First-principles data

BaCN2 in R-3c by r2SCAN meta-GGA (remark: has imaginary modes) -> ion-clamped dielectric constant 3.15, refractive index 1.78, refractive index anisotropy (Δn) 0.265, normal-incidence reflectivity from ε∞ 0.078, electronic polarizability αe 7.99 Å³ per formula unit, wavenumber of the highest-lying longitudinal polar phonon 2090 cm^-1
SnGaCuSe4 in I-4, No. 82 by r2SCAN+rVV10 -> constant-volume specific heat (Cv, 298 K) 0.292 kJ/(kg K)
ThMnTe3 in Cmcm, No. 63 by r2SCAN+rVV10 -> average Mn vibrational frequency ωav 118 cm^-1, average Th vibrational frequency ωav 88 cm^-1, average Te vibrational frequency ωav 103 cm^-1
ZrSc2N2 in Immm, No. 71 by r2SCAN meta-GGA -> C_abs/V of a small sphere in water (400–700 nm) 26 μm²/μm³, C_abs/V of a small sphere in water (700–1350 nm) 8.2 μm²/μm³
SnHgAg2S2Se2 in Fmm2, No. 42, (001)-plane biaxial strain: -2.4% by HSE06 hybrid DFT -> average volume per atom 26 Å³/atom
CuCrSrAs2 in I-4m2, No. 119 by r2SCAN + SOC -> anisotropy constant K 0.12 MJ/m³, E_MAE 0.079 meV per magnetic atom, anisotropy field 0.91 T, magnetic hardness parameter 1.16, theoretical (BH)_max 23 kJ/m³, spin magnetization μ₀M 0.34 T
Al2PAs in P-4m2, No. 115, at 8 GPa by PBEsol on HSE06 bands + SOC (remark: doubtful) -> c-axis hole mobility at 300 K 175.7 cm²/(V s)
CrFeO2Br2 in Pmm2, No. 25 by HSE06 hybrid DFT -> computed bandgap 2.3 eV
Ta2TiSi2C5 in P3m1, No. 156 by r2SCAN-L -> density of states within about 0.2 eV of the Fermi energy 0.342 states/eV per atom
CdZn4Te5 in P3m1 by HSE06 hybrid DFT -> computed bandgap 1.8 eV
AlAs3O9 in Cc, No. 9 by r2SCAN meta-GGA -> average electron effective mass 0.54 m₀
Ba3Ge2B6O16 in P-1 by r2SCAN meta-GGA -> VB1–VB2 splitting 0.00 eV
Mn2Ni5Ge in Pbam by r2SCAN meta-GGA -> manganese 3d density of states at the Fermi energy per eV per manganese atom 0.14, nickel 3d density of states at the Fermi energy per eV per nickel atom 0.39, germanium 4s density of states at the Fermi energy per eV per germanium atom 0.052, germanium 4p density of states at the Fermi energy per eV per germanium atom 0.24
In2ZnF4 in P21/m, No. 11 by r2SCAN+rVV10 -> average electron effective mass 0.58 m₀
monoclinic NaSbS2 in C2/c, No. 15 by MS2 -> ΔEf -0.8 eV atom⁻¹
inverse spinel TiFe2O4 in Imma, No. 74 by r2SCAN0 -> unit cell dimension a 5.831 Å, unit cell dimension b 5.930 Å, length of lattice vector c 8.871 Å
WAg2Ba2Te5 in P1, No. 1 by r2SCAN meta-GGA -> crystallographic density Dx 6.85 g/cm³, E_hull (compound itself excluded from the hull) 41 meV atom⁻¹, energy of cohesion 3.80 eV atom⁻¹, N(EF) 0.08 per eV per atom
SnGe6Si in I-4, No. 82, (001)-plane biaxial strain: +1% by SevenNet-0 (machine-learned potential) -> energy difference ΔE with respect to the unstrained lattice 0.817 meV atom⁻¹, mean in-plane normal stress in the tension-positive convention 0.534 GPa
Cd4S2SeTe in P3m1, No. 156 by Stillinger-Weber (force field) -> lowest ω_opt(Γ) (< 0 if imaginary) 47.29 cm^-1
SrSeO3 in P21/c, No. 14 by r2SCAN meta-GGA -> Pugh's ratio B/G 1.94, P-wave velocity VP 4.46 km/s, transverse speed of sound 2.47 km/s, Debye-averaged speed of sound 2.75 km/s, Debye temperature θD 325 K, κL,min 0.82 W/mK
In2CuAgSe4(001) surface in I-4, No. 82, terminated by half a plane of CuIn over 2 Se by r2SCAN+rVV10 -> mean surface excess energy per unit area 0.70 J/m2, mean direction-averaged surface stress (tensile positive) 0.6 N/m
Cu2YGdO2Te2 in P4mm, No. 99 by r2SCAN meta-GGA -> Cu 3d PDOS per atom integrated over occupied states 9.8, band center ε_3d − E_VBM of occupied Cu states -2.52 eV, O 2p PDOS per atom integrated over occupied states 4.9, band center ε_2p − E_VBM of occupied O states -4.61 eV, Te 5s PDOS per atom integrated over occupied states 1.7, band center ε_5s − E_VBM of occupied Te states -11.91 eV
Li2IrSi3 in P63/mmc by r2SCAN meta-GGA -> average QTAIM charge of Li 0.88 e, average QTAIM charge of Ir -1.89 e, average QTAIM charge of Si 0.05 e
FeTlSe2 in C2/m, No. 12, at T = 300 K by r2SCAN+rVV10 -> median heat-carrier speed in the most thermally conductive direction 1.4 km/s, median relaxation time τ of the heat carriers in the direction of maximum thermal conductivity 1.9 ps